Q: What does r²SCAN+rVV10 and r²SCAN give for Ga2S3 in Cm, monoclinic?
A: The Fröhlich polaron constant α of conduction electrons is 0.965, the electron polaron binding energy Ep is 33 meV, the conduction-band polaron mass is 0.41 m_0, the Fröhlich α (holes) is 2.24, the hole polaron stabilization energy is 80 meV and the average ħω_LO is 33 meV.

Task: estimate the DFT-r2SCAN result for the (110) surface of Ir2WO6 in P42/mnm.
Answer: surface energy per unit area 1.42 J/m²

Q: What does r²SCAN+rVV10 with HSE06 band edges give for the Li_In defect in β-NaFeO2-type InLiSe2?
A: The emission linewidth at 300 K for electron capture by the -1 charge state is 0.46 eV.

Q: What does PET-OMAD-S (machine-learned potential) give for ZnMgO2 in Cmmm, orthorhombic (-0.75% biaxial strain in the (001) plane)?
A: The volume per atom is 12.3 Å³/atom.